crystal	symmetry	case	functional	theoretical bandgap energy [eV]	experiment
monoclinic Au1 Rb1 Se2	C2/c	-	HSEsol	1.7	-
AgCu2Sn	P-6m2	-	rev-vdW-DF2	0.0	-
FrCsTe	P-62m	-	hybrid DFT (HSE06)	2.1	-
cubic SrCl₂	-	-	LDA (VWN)	5.0	band gap 7.5 eV
monoclinic Ge2 Se1 Te1	P2₁/c	-	r2SCAN+rVV10	0.1	-
trigonal Li2 N2 Ti1	P-3m1	-	hybrid DFT (HSE06)	1.9	-
Pb	-	thin (0001)-oriented layer, about 12 Å thick, with Ge for the outermost Pb	PBEsol+SOC	0.0	-
Zn2SiO4	I-42d	-	hybrid DFT (HSE06)	4.7	Zn2SiO4 (willemite, R-3): band gap 5.4 eV